Calculated properties

compound, theory, vibrational free energy F_vib at T = 50 K [meV/atom], vibrational free energy F_vib at T = 100 K [meV/atom], vibrational free energy F_vib at T = 200 K [meV/atom], vibrational free energy F_vib at T = 298 K [meV/atom], vibrational free energy F_vib at T = 600 K [meV/atom], vibrational free energy F_vib at T = 1000 K [meV/atom]
NiAs-type manganese selenide, r2SCAN meta-GGA, 24, 20, -3, -37, -185, -441